r2SCAN meta-GGA run on MnCr₄ (I4/m) finished: net magnetic moment μ = 0.00 μ_B/atom
HSE06 hybrid DFT run on MnTiO₄ (P2₁/c), +2% (001) biaxial strain, out-of-plane dimension fixed finished: calculated band gap = 1.92 eV
r2SCAN meta-GGA run on Zr8ON2 (C2/m) finished: formation energy from the elements = -1.30 eV per atom
r2SCAN meta-GGA run on YCaS₂ (R-3m) finished: K0 = 79 GPa